{"compound": "Sc12Ni6Ge", "space_group": "#204", "method": "r²SCAN", "Js [T]": 0.027, "spin polarization at the Fermi level [%]": -25}